Computed values

We ran HSE06 on Tm4N2S3 [C2/m] (remark: 4f levels left out) and found that its calculated band gap is 2.38 eV.
We ran HSE06 on triclinic Rb4HgP2S8 [P-1, No. 2] and found that its calculated band gap is 3.19 eV.
When monoclinic PbBi2O4 [C2/m, No. 12] is calculated with PBEsol, the calculated band gap is 1.06 eV.
We ran rev-vdW-DF2 on tetragonal TiIrPt2 [P4/mmm, No. 123] and found that its calculated band gap is 0.00 eV.
We ran r2SCAN+U on rhombohedral Fr2KVF6 [R-3m, No. 166] and found that its calculated band gap is 1.88 eV.
We ran HSE06 on an orthorhombic Sc3RhCo2Ge3(0 1 0) slab [Amm2, No. 38] (22.1 Å film) and found that its calculated band gap is 0.00 eV.
When hexagonal Na3Sr3Sb2P [P-62m, No. 189] is calculated with HSE06, the calculated band gap is 1.79 eV.
When tetragonal BeZnSn2As4 [I-42m, No. 121] is calculated with HSE06, the calculated band gap is 0.80 eV.
When a random alloy of Ti0.75Sn0.25S2 [Fd-3m, No. 227] is calculated with HSE06, the calculated band gap is 0.96 eV.
We ran HSE06 on monoclinic C6H2N3Cl3 [P21, No. 4] and found that its calculated band gap is 4.08 eV.
We ran HSE06 on La3YN4 [P2/c] and found that its calculated band gap is 0.86 eV.
When C6H7N3 [P21/c] is calculated with HSE06, the calculated band gap is 4.22 eV.
When Ca3FeRhO6 [R-3c] is calculated with GW (G0W0 from r2SCAN), the calculated band gap is 2.70 eV.
We ran HISS on a monoclinic Cu2SiTe3(0 1 0) slab [Cc, No. 9] (12.5 Å film) and found that its calculated band gap is 0.59 eV.
We ran r2SCAN on orthorhombic Sr2Ga2O5 [Pbca, No. 61] and found that its calculated band gap is 3.75 eV.
We ran G0W0 with spin-orbit coupling on palmierite-type Ba3Nb2O8 and found that its calculated band gap is 6.71 eV.
When monoclinic Nd4Mg3Co2 [P2/m, No. 10] is calculated with r2SCAN (remark: 4f levels left out), the calculated band gap is 0.00 eV.
When tetragonal BSi2As [I-42d, No. 122] is calculated with PBE0-1/3, the calculated band gap is 1.71 eV.
When Ba5Sb3F [I4/mcm] is calculated with HSE06, the calculated band gap is 1.13 eV.
When rhombohedral NaAuF2 [R-3m, No. 166] is calculated with GW (G0W0 from HSE06), the calculated band gap is 3.99 eV.
In experiments on TaAl (phase not stated), the band gap is 0 eV (metallic, no gap). We ran HSE12s+SOC on tetragonal TaAl [P4/nmm, No. 129] and found that its calculated band gap is 0.00 eV.
We ran DD-PBE0 on monoclinic Sr2GeS4 [P21/m, No. 11] and found that its calculated band gap is 4.00 eV.
We ran HSE06 on KIn2GaBr4 [P2/m] and found that its calculated band gap is 2.11 eV.
When trigonal CsAlW2O8 (cesium aluminum tungstate) [P-3m1, No. 164] is calculated with r2SCAN, the calculated band gap is 5.21 eV.